DFT results

- AgTiSnS4 [Imma]: PBEsol+DMFT electronic specific-heat coefficient γ 9.835 mJ/(mol K²)
- Ta5Pd [P4/mmm]: PBEsol+DMFT electronic specific-heat coefficient γ 14.256 mJ/(mol K²)
- NiS2 [P63mc], -2.4% axial strain in the [11-20] direction: PBEsol+DMFT electronic specific-heat coefficient γ 2.817 mJ/(mol K²)
- Cu2ZnTiS2Se2 [Ama2]: PBEsol+DMFT electronic specific-heat coefficient γ 16.032 mJ/(mol K²)
- Ta3V [Fm-3m], (110)-oriented surface, 4.5 Å thick: PBEsol+DMFT electronic specific-heat coefficient γ 16.200 mJ/(mol K²)
- VFe2Pt2 [C2/m], +2% axial strain in the [010] direction: PBEsol+DMFT electronic specific-heat coefficient γ 53.20 mJ/(mol K²)
- Ti3PtO [Pm-3m]: PBEsol+DMFT electronic specific-heat coefficient γ 24.550 mJ/(mol K²)
- TaMoGe2Si2 [Amm2]: PBEsol+DMFT electronic specific-heat coefficient γ 4.110 mJ/(mol K²)